Calculated properties

r2SCAN gives Ba4Cd2Sb3P (Cm) a unit cell volume of 729.5 Å³, a number of atoms in the cell of 20 and a volume per atom of 36.48 Å³.